Nb1 Ni6 Zn1 [P4/mmm] | r²SCAN | bulk resistivity times mean free path along the axis where the product is largest: 25.5 ×10⁻¹⁶ Ω m² | spin polarisation of the current: -3 %
Au1 In1 Mg3 [C2/m] | r²SCAN | bulk resistivity times mean free path along the axis where the product is largest: 20.2 ×10⁻¹⁶ Ω m²
C1 Ga1 Zr2 [R3m] | r²SCAN | bulk resistivity times mean free path along the axis where the product is largest: 80.1 ×10⁻¹⁶ Ω m²
La2PdPt4Al3 [P-4m2] | r²SCAN | bulk resistivity times mean free path along the axis where the product is largest: 32.0 ×10⁻¹⁶ Ω m²
Ga2 La1 Ni2 [P4/nmm] | r²SCAN | bulk resistivity times mean free path along the axis where the product is largest: 28.3 ×10⁻¹⁶ Ω m²
Co1 Y1 Zn4 [Pmma] | r²SCAN | bulk resistivity times mean free path along the axis where the product is largest: 35.1 ×10⁻¹⁶ Ω m²
Ga1 La4 Ni1 [C2/c] | r²SCAN | bulk resistivity times mean free path along the axis where the product is largest: 30.8 ×10⁻¹⁶ Ω m²
Sr4NiCoFe2O12 [Cm] | r2SCAN+U | bulk resistivity times mean free path along the axis where the product is largest: 41.0 ×10⁻¹⁶ Ω m² | spin polarisation of the current: 95 %
Cr1 Mg1 Zr1 [P4/nmm] | r²SCAN | bulk resistivity times mean free path along the axis where the product is largest: 237 ×10⁻¹⁶ Ω m²
Mn2Rh3Ga [Cmmm] | r²SCAN | bulk resistivity times mean free path along the axis where the product is largest: 55.0 ×10⁻¹⁶ Ω m²
SrCuMnS3 [P21/m] | r²SCAN | bulk resistivity times mean free path along the axis where the product is largest: 230 ×10⁻¹⁶ Ω m²
Cr5 Rb1 Te8 [C2/m] | r2SCAN+rVV10 | bulk resistivity times mean free path along the axis where the product is largest: 243 ×10⁻¹⁶ Ω m² | spin polarisation of the current: 99 %
La5Mg2Sn [I4/mmm] | r²SCAN | bulk resistivity times mean free path along the axis where the product is largest: 30.8 ×10⁻¹⁶ Ω m²
MnFe6Ga6 [Immm] | r²SCAN | bulk resistivity times mean free path along the axis where the product is largest: 25.2 ×10⁻¹⁶ Ω m² | spin polarisation of the current: 78 %
In1 Ir2 Sr6 [Immm] | r²SCAN | bulk resistivity times mean free path along the axis where the product is largest: 91.8 ×10⁻¹⁶ Ω m² | spin polarisation of the current: 9 %
Mg3Ni2Ge2 [Pbcm] | r²SCAN | bulk resistivity times mean free path along the axis where the product is largest: 43.2 ×10⁻¹⁶ Ω m²
As4 Ni7 Y3 [C2/m] | r²SCAN | bulk resistivity times mean free path along the axis where the product is largest: 29.1 ×10⁻¹⁶ Ω m²
U3TiGe5 [P63/mcm] | r²SCAN | bulk resistivity times mean free path along the axis where the product is largest: 34.9 ×10⁻¹⁶ Ω m² | spin polarisation of the current: -13 %
Ho1 Ni1 Sn1 [Pnma] | r²SCAN | bulk resistivity times mean free path along the axis where the product is largest: 24.9 ×10⁻¹⁶ Ω m²
La1 Pd6 Sn1 [P4/mmm] | r²SCAN | bulk resistivity times mean free path along the axis where the product is largest: 25.9 ×10⁻¹⁶ Ω m²
Ni1 Po2 [P$\bar{3}$m1] | r2SCAN+rVV10 | bulk resistivity times mean free path along the axis where the product is largest: 14.8 ×10⁻¹⁶ Ω m²
PtCu9Au2 [P4/mmm] | r²SCAN | bulk resistivity times mean free path along the axis where the product is largest: 13.8 ×10⁻¹⁶ Ω m²
Cr2 O7 Zr1 [Pnnm] | r2SCAN+U | bulk resistivity times mean free path along the axis where the product is largest: 829 ×10⁻¹⁶ Ω m² | spin polarisation of the current: 100 %
Ge4 Hf2 Pd4 Sc1 [Immm] | r²SCAN | bulk resistivity times mean free path along the axis where the product is largest: 37.7 ×10⁻¹⁶ Ω m²
Ag2 Ca8 Ru1 [Cm] | r²SCAN | bulk resistivity times mean free path along the axis where the product is largest: 36.6 ×10⁻¹⁶ Ω m²
Nb3V2B6 [Cmmm] | r²SCAN | bulk resistivity times mean free path along the axis where the product is largest: 15.1 ×10⁻¹⁶ Ω m²
Ga9 Ni2 Sc3 [Immm] | r²SCAN | bulk resistivity times mean free path along the axis where the product is largest: 39.5 ×10⁻¹⁶ Ω m²
Ca1 Ge2 Ru2 [Fddd] | r²SCAN | bulk resistivity times mean free path along the axis where the product is largest: 122 ×10⁻¹⁶ Ω m²
Au2 Sc3 Zn1 [P4/mmm] | r²SCAN | bulk resistivity times mean free path along the axis where the product is largest: 13.3 ×10⁻¹⁶ Ω m²
Sc2Mn3Ru [C2/m] | r²SCAN | bulk resistivity times mean free path along the axis where the product is largest: 21.0 ×10⁻¹⁶ Ω m² | spin polarisation of the current: 19 %
Ag4 Si2 Sr3 [C2/m] | r²SCAN | bulk resistivity times mean free path along the axis where the product is largest: 252 ×10⁻¹⁶ Ω m²
Hf3 Pd2 Zn3 [P$\bar{6}$2m] | r²SCAN | bulk resistivity times mean free path along the axis where the product is largest: 20.6 ×10⁻¹⁶ Ω m²